First-principles data

formula	symmetry	case	experiment	method	remark	result
Sr₃CuPtO₆	No. 15	-	-	r²SCAN	-	modulus of rigidity (G) 54.9 GPa; Young's modulus of elasticity 141 GPa; Poisson ratio 0.28; mass per unit volume 6.74 g/cm^3; bulk modulus B 107 GPa; universal elastic anisotropy index 0.30
Mg₂Ti₇O₁₅	No. 11	-	-	r2SCAN+U	-	3d orbital population per Ti atom (occupied states) 2.0; Ti 3d-band center vs. E_F (occupied states) -5.94 eV; 2p orbital population per O atom (occupied states) 5.0; O 2p-band center vs. E_F (occupied states) -5.67 eV
Co₂PtAl₃	No. 123	(101) surface plane, 10.7 Å thick film	-	HSE	doubtful: it includes the strain energy of another functional's geometry	surface formation energy 2.4 J m-2
ScCuHfS4	Imma	P substituting for S (next to 1 Cu, 1 Hf and 2 Sc), 1 in 16	-	rVV10	-	theoretical energy of the lowest unoccupied state relative to the highest occupied state 0.000 eV
Y2MnCuC	P4/mmm	-	-	r²SCAN	-	ω_p 2.95 eV; r.m.s. Fermi speed 4.11 ×10⁵ m/s; product of resistivity and mean free path 24.1 ×10⁻¹⁶ Ω m²; minimum plasma energy ħω_p 2.85 eV; maximum plasma energy ħω_p 3.15 eV; figure of merit ρλ along the optimal transport axis 22.2 ×10⁻¹⁶ Ω m²
amorphous C58H28Si14 at 1.901 g/cm³	-	-	-	r2SCAN+rVV10	a learned potential made the glass; this method failed its lab check; its conductivities tend to be low	κ_AF at 300 K 0.914 W/m·K; D_th at 300 K 0.539 mm²/s
Zn₂SnSiN₄	No. 31	valence-band holes	-	r2SCAN + SOC	-	S at carrier concentration 1e+18 cm⁻³ and T = 300 K 610 uV/K; S at carrier concentration 1e+19 cm⁻³ and T = 300 K 413 uV/K; S at carrier concentration 1e+20 cm⁻³ and T = 300 K 224 uV/K; S at carrier concentration 1e+21 cm⁻³ and T = 300 K 75 uV/K
LuTa₃O₉	No. 62	-	-	r²SCAN	-	E_above_hull 21 meV/atom; cohesive energy E_c 7.41 eV/atom; mass per unit volume 9.61 g/cm^3; E_form (SOC) -3.264 eV/atom
chromium(II) fluoride (CrF₂)	No. 14	-	ordered moment = 3.96 μB (for Cr, 4.2 K)	MS2	-	local spin moment on Cr 3.02 μB
La₃Cu₂Al₃	No. 63	-	-	r²SCAN	-	ω_p 2.56 eV; r.m.s. Fermi speed 3.18 ×10⁵ m/s; product of resistivity and mean free path 25.8 ×10⁻¹⁶ Ω m²; minimum plasma energy ħω_p 2.38 eV; maximum plasma energy ħω_p 2.67 eV; figure of merit ρλ along the optimal transport axis 22.7 ×10⁻¹⁶ Ω m²
ScNi₂Al₅	No. 139	-	-	r²SCAN	-	wavelength of the reflectance dip 510 nm; R at the reflectance dip 47 %
AgMo₃O₄(PO₄)₃	No. 2	-	-	r2SCAN+U	-	average electron effective mass 7.30 m_0
MgIrF6	R-3	(0001) surface, ending in half a plane of Mg over 3 F, from the bulk band edges	-	r²SCAN	-	surface ionization energy 8.0 eV
TiCoSi	No. 129	-	-	r²SCAN	-	density of states N(E) averaged over approximately E_F ± 0.2 eV 0.747 states/eV per atom
strontium hafnate (SrHfO₃)	No. 127	-	-	r²SCAN	-	11 component of the elastic stiffness tensor in Voigt notation 269 GPa; 12 component of the elastic stiffness tensor in Voigt notation 94.2 GPa; 13 component of the elastic stiffness tensor in Voigt notation 98.7 GPa; 33 component of the elastic stiffness tensor in Voigt notation 381 GPa; 44 component of the elastic stiffness tensor in Voigt notation 100 GPa; 66 component of the elastic stiffness tensor in Voigt notation 127 GPa
Li₃GaSiO₅	No. 33	-	-	r²SCAN	-	√⟨u²⟩ per Cartesian component for Li at 0 K 0.080 Å; √⟨u²⟩ per Cartesian component for Ga at 0 K 0.037 Å; √⟨u²⟩ per Cartesian component for Si at 0 K 0.042 Å; √⟨u²⟩ per Cartesian component for O at 0 K 0.055 Å